Calculated properties

Task: estimate the r2SCAN+rVV10 result for In4IrS2 (C2/m, monoclinic).
Answer: elastic stiffness constant C46 -0.8 GPa

Task: estimate the DFT-HSE06 result for BPrPt3 (P4mm, tetragonal).
Answer: a-axis electrical conductivity per relaxation time σ/τ of the undoped material at 300 K 330 ×10¹⁸ per Ω m s, a-axis electrical conductivity per relaxation time σ/τ of the undoped material at 600 K 330 ×10¹⁸ per Ω m s, a-axis electrical conductivity per relaxation time σ/τ of the undoped material at 900 K 330 ×10¹⁸ per Ω m s, σcc/τ at zero doping and T = 300 K 360 ×10¹⁸ per Ω m s, σcc/τ at zero doping and T = 600 K 360 ×10¹⁸ per Ω m s and σcc/τ at zero doping and T = 900 K 360 ×10¹⁸ per Ω m s

Task: estimate the DFT-r2SCAN result for Au3LaSi2 (C2/m, monoclinic).
Answer: CIELAB lightness 78, CIELAB red-green coordinate a* -2, yellowness (b*) 5 and chroma (C*ab) 5

Task: estimate the r2SCAN shifted to the HSE06 gap result for BaNi2S3 (P41212, tetragonal).
Answer: long-wavelength index of refraction 2.65, ε_inf 7.00, 589 nm refractive index 2.91, birefringence in the long-wavelength limit 0.278, birefringence at 589 nm 0.414 and threshold energy for direct absorption of 1 per micrometer 2.53 eV

Task: estimate the DFT-r2SCAN result for BiC2SbY4 (P-6m2, hexagonal).
Answer: g(EF) 0.29 per eV per atom

Q: What does HSE06 + spin-orbit coupling give for hole-type charge carriers in In2S3SeZn (P2/m, monoclinic)?
A: The S (900 K, doping 1e+18 cm⁻³) is 677 μV K⁻¹, the S (900 K, doping 1e+19 cm⁻³) is 479 μV K⁻¹, the S (900 K, doping 1e+20 cm⁻³) is 288 μV K⁻¹ and the S (900 K, doping 1e+21 cm⁻³) is 130 μV K⁻¹.

Q: What does DFT-r2SCAN give for the S32Zr23(001) surface (P1, triclinic) (outermost layer Zr3S4, subsurface 3 Zr and, on the other side, outermost layer Zr3S4, subsurface Zr2S4)?
A: The mean surface energy γ is 0.53 J/m2 and the mean direction-averaged surface stress (tensile positive) is 2.3 N/m.

Q: What does DFT-r2SCAN give for Mn2Pd5Zn (Cmmm)?
A: The mean atomic volume is 14.7 Å³/atom.

Q: What does r2SCAN + spin-orbit coupling give for Cu2GeTe3 (Imm2) (remark: The undoped crystal's own electrons and holes change the coefficient by 10 μV/K or more up to 10²¹ per cm³ at 300 K, up to 10²¹ at 600 K and up to 10²¹ at 900 K, and the second set's often at heavier doping and lower temperature too. Those values, of which some even have their sign reversed, hang on the overlap, and on giving electrons and holes the same relaxation time. r2SCAN can close a real gap)?
A: The thermoelectric power of the undoped crystal parallel to the c axis at 300 K is 18 μV K⁻¹, the thermoelectric power of the undoped crystal parallel to the c axis at 600 K is 36 μV K⁻¹ and the thermoelectric power of the undoped crystal parallel to the c axis at 900 K is 51 μV K⁻¹.

Task: estimate the r2SCAN+rVV10 result for Ba3In2P4 (Pnnm, orthorhombic) (at T = 600 K).
Answer: intragrain lattice thermal conductivity along a for a grain size of 100 nm 0.83 W/(m K), lattice contribution to the thermal conductivity along b within one grain of size 100 nm 0.91 W/(m K) and c-axis κph within one 100 nm crystallite 1.6 W/(m K)

Task: estimate the DFT-r2SCAN result for Cs2Cu3F12Sn (R-3m, rhombohedral).
Answer: E_f -2.42 eV atom⁻¹

Task: estimate the DFT-r2SCAN result for the BeMgSe2(102) surface (I-42d, tetragonal) (outermost layer Se, subsurface Mg2Be2Se2).
Answer: surface energy σ 0.50 J/m2